Formula  Symmetry  System  Functional  Theoretical VBM–CBM gap [eV]
SbO2At  Cmcm  +1% biaxial strain in the (001) plane  HSE06+D3(BJ)  0.0